DFT results

r²SCAN+rVV10 gives K2SeBr4 (I4/mmm) an effective hole mass parallel to the ab plane of 4.0 m_e. r²SCAN+rVV10 gives C3H5F6FeN4O3P (P-1) a hole mass m_h at 11 degrees from [10−1] of 8.3 m_e and a hole effective mass at 19° from the a axis of 37 m_e. r²SCAN+rVV10 predicts that NaSrBiCl6 (P-31c) has an effective hole mass parallel to the ab plane of 15 m_e and a hole effective mass along the c axis of 18 m_e. r2SCAN gives the rubidium sodium cadmium fluoride RbNa2Cd2F7 (I4/mmm) an effective hole mass parallel to the ab plane of 0.74 m_e. r²SCAN+rVV10 gives C2H6N2O (P21/c) a m_h* (∥ b) of 1.9 m_e, a hole mass m_h at 2 degrees from [101] of 11 m_e and a m_h* (22° from a*) of 15 m_e. r²SCAN+rVV10 gives CsVSeS2 (P-1) an effective mass of holes in the a direction of 0.73 m_e and a m* of holes at 5° from the c-axis of 22 m_e. r²SCAN+U predicts that Ca3FeAlZr2SiO12 (I-42d) has a hole effective mass along the c axis of 3.1 m_e. r²SCAN+rVV10 gives the cesium actinium bismuth selenide Cs2AcBiSe4 (P2/m) a hole effective mass at 3° from the a axis of 0.41 m_e, a m_h* (∥ b) of 2.4 m_e and a m_h at 3° to the (001) plane normal of 2.4 m_e.